First-principles data

Formula	Space group	System	Method	Remark	Result	measured
bilayer TaNiTe5	-	-	r2SCAN+rVV10	-	kn 58.1 GPa/nm; shear stiffness 11.7 GPa/nm; vertical distance between the layers' facing surface atoms 2.264 Å	-
GaN covered by Si₀.₇Ge₀.₃O₂	-	-	r2SCAN with hybrid band edges	a learned potential made the glass	hole barrier height 2.777 eV	-
Ge₆N₆NiZn	Fm-3m, No. 225	-	PET-OMat-S (machine-learned potential)	-	frequency of the lowest Γ-point optical mode (negative values denote imaginary frequencies) -74.39 cm^-1	-
BaMgAl	C2/m	-	r2SCAN	-	magnetic moment per atom 0.12 μ_B/atom	-
As2Te2Se	R-3m	-	G0W0@r2SCAN	-	one-shot GW band gap 0.71 eV	As2Te2Se (amorphous): optical gap 1.2 eV (absorption gap extrapolated to 0 K)
Sc4MgRhGa2	R-3m	-	r2SCAN	-	elastic tensor component C11 148 GPa; elastic tensor component C12 68.2 GPa; elastic tensor component C13 37.5 GPa; elastic tensor component C33 183 GPa; elastic tensor component C44 34.2 GPa; elastic tensor component C14 -10.3 GPa	-
RhV₃	Pm-3n, No. 223	-	r2SCAN	-	phonon cutoff energy 42 meV	-
Mg₃Nb₂O₈	Cmce, No. 64	oxygen vacancy defect, Wyck. 8f, x/a = 0, y/b = 0.24, z/c = 0.23	r2SCAN with HSE06 band edges	further charges may be stable	number of unpaired electrons in the +2 charge state 0.00; number of unpaired electrons in the +1 charge state 1; number of unpaired electrons in the 0 charge state 0.00; number of unpaired electrons in the -1 charge state 1	-
AgCu2TaS4	P-42m	-	r2SCAN shifted to the HSE06 gap	-	refractive index n (λ → ∞) 2.38; optical dielectric constant 5.68; optical constant n at 589 nm 2.53; Δn(λ → ∞) 0.095; birefringence value (Δn) at λ = 589 nm 0.129; Abbe number 12	-
Sr2YMn2FeO9	P3	-	r2SCAN+U	-	largest site-resolved magnetic moment 3.85 Bohr magnetons; net magnetization 0.00 T; energy change from FM to the most stable non-FM ordering -8 meV per magnetic atom	-
MnPd₃Pt₄	I4/mmm, No. 139	-	r2SCAN	-	elastic tensor component C11 277 GPa; elastic tensor component C12 206 GPa; elastic tensor component C13 170 GPa; elastic tensor component C33 269 GPa; elastic tensor component C44 87.8 GPa; elastic tensor component C66 117 GPa	-
monoclinic Cu₂S₃Si	-	-	r2SCAN	-	formation enthalpy -0.53 eV per atom	-
MgPtO2	Cmmm	-	r2SCAN	-	Bader volume averaged over Mg sites 4.6 Å³; Bader volume averaged over Pt sites 16.2 Å³; Bader volume averaged over O sites 12.0 Å³	-
C₇H₄N₃OTl	P2₁/c, No. 14	-	r2SCAN	-	r2SCAN-calculated gap in the absence of spin-orbit effects 2.00 eV	-
ZnBe3Se4	P-43m	-	HSE06	-	optical dielectric constant 5.68; refr. index 2.38; birefringence Δn 0.000; R (below Eg) 0.167; clamped-ion polarisability 21.6 Å³ per formula unit	-
(0001)-oriented OSi₈Y surface	R-3m, No. 166	-	r2SCAN	-	surface energy per unit area 1.07 J/m^2	-
BaCu₂Mg₂	I4/mmm, No. 139	with the lattice vectors of CaMg₂Cu₂	optB88-vdW	-	N(E) within ~0.2 eV of EF 0.507 states/eV per atom	-
BCoTi	Pnma, No. 62	-	r2SCAN	-	formation enthalpy -0.62 eV per atom	-
AlCo₄Ti	F-43m, No. 216	-	MACE-MPA-0 (machine-learned potential)	-	longitudinal wave velocity of the polycrystalline aggregate 6.394 km s⁻¹; polycrystalline transverse sound velocity 3.189 km s⁻¹; Debye temperature derived from elastic moduli 463.4 K	-
BaPd₂Ra₇Te₂	P3m1, No. 156	-	r2SCAN+rVV10	-	magnetic moment per atom 0.00 μ_B/atom	-
LiYI3	P21/m	-	r2SCAN+rVV10	-	hole effective mass along b 2.4 m0; hole mass mh at 6 degrees from [10−1] 6.2 m0	-
Ag₃S₄Sb	Pmn2₁, No. 31	-	r2SCAN	-	electric field gradient (EFG) Vzz at antimony nuclei -0.63 ×10²¹ V/m²; electric field gradient asymmetry η at the antimony nucleus 0.92; magnitude of the Sb quadrupole coupling constant 8.23 MHz; maximum antimony nuclear quadrupole resonance (NQR) frequency 2.21 MHz	-
Ba₂CrO₄	P2₁/c, No. 14	-	r2SCAN+U	-	Bader volume averaged over Ba sites 23.9 Å³; Bader volume averaged over Cr sites 8.2 Å³; Bader volume averaged over O sites 15.8 Å³	-
(0001)-oriented AsCNb₂ MAX phase surface	P6₃/mmc, No. 194	-	r2SCAN	-	work function Φ 5.43 eV	-
(001)-oriented Ba₁₄Cu₂In₄N₇ surface	P2/m, No. 10	a half-occupied layer of In termination above 2 Ba	r2SCAN+rVV10	-	work function Φ 2.68 eV	-
Cs2NiICl6	I4/mmm	-	r2SCAN+U+rVV10	-	Ni spin moment magnitude (with SOC) 1.44 Bohr magnetons; I spin moment magnitude (with SOC) 0.20 Bohr magnetons	-
AuBaGaPt₃	P-6m2, No. 187	-	r2SCAN	-	ρλ along the worst axis 30.6 ×10⁻¹⁶ Ω m²	-
Ir₂Mg₂Si₃	C2/m, No. 12	-	r2SCAN	-	400–700 nm absorption cross section per volume of a sphere in water in the small-particle limit 16 μm²/μm³; 700–1350 nm absorption cross section per volume of a sphere in water in the small-particle limit 7.6 μm²/μm³	-
FeCo4Ni2	R3m	-	r2SCAN	doubtful: it includes the strain energy of another functional's geometry	formation enthalpy 0.02 eV per atom	-
BLaN₂	R-3c, No. 167	-	HSE06	-	calculated VBM–CBM gap 3.09 eV	-
Cu2FeGeS4	I-42m	-	HSE06	-	calculated minimum direct band gap 2.23 eV	-
FeTa₂W	P4/mmm, No. 123	spin polarization neglected	HISS	doubtful: it includes the strain energy of another functional's geometry	E − EFM (reference started ferromagnetic) 425.5 meV per Fe atom	-